{"formula": "AgBi3Te5", "sg": "No. 12", "xc": "r2SCAN+rVV10", "B/G ratio": 2.40, "longitudinal sound velocity [km/s]": 2.75, "shear wave velocity [km/s]": 1.42, "mean sound speed [km/s]": 1.59, "Debye temperature θ_D [K]": 148, "minimum lattice thermal conductivity κ_min [W/(m K)]": 0.30}
{"formula": "La8SnBi5 (101) surface", "sg": "No. 82", "case": "terminated by La over Bi and 2 La", "xc": "r2SCAN+rVV10", "work function Φ [eV]": 3.1}
{"formula": "Cs2NdTmSe4", "sg": "P2/m", "xc": "r2SCAN+rVV10", "splitting of the top two valence bands [eV]": 0.00}
{"formula": "CsNaPbO3", "sg": "No. 63", "xc": "r2SCAN shifted to the HSE06 gap", "n(0)": 1.92, "ε_∞": 3.69, "index of refraction at 589 nm": 2.01, "Δn (long-wavelength limit)": 0.059, "birefringence at 589 nm": 0.076, "direct absorption onset at α = 1 μm⁻¹ [eV]": 2.64}